Formula  Space group  Method  Result
orthorhombic AlAgSe<sub>2</sub>  Pna2<sub>1</sub>, no. 33  DFT-r2SCAN  volume of the conventional unit cell 395.2 Å³; number of atoms in the cell 16; volume per atom 24.70 Å³
monoclinic Au<sub>3</sub>InSbBi  P2<sub>1</sub>/m, no. 11  DFT-PBEsol  unit cell volume (Z = 2) 267.7 Å³